DFT results

r2SCAN + SOC run on Au2HfTe3 (C2/m) (remark: The undoped crystal's own electrons and holes change the coefficient by 10 μV/K or more up to 10¹⁹ per cm³ at 600 K and up to 10²⁰ at 900 K, and the second set's often at heavier doping and lower temperature too. Those values, of which some even have their sign reversed, hang on the gap, and on giving electrons and holes the same relaxation time. r2SCAN usually makes a gap too narrow. HSE06 gives these bands a gap of 0.71 eV) finished: undoped conductivity over relaxation time (300 K) = 0.0012 ×10¹⁸ per Ω m s, undoped conductivity over relaxation time (600 K) = 0.20 ×10¹⁸ per Ω m s, undoped conductivity over relaxation time (900 K) = 1.4 ×10¹⁸ per Ω m s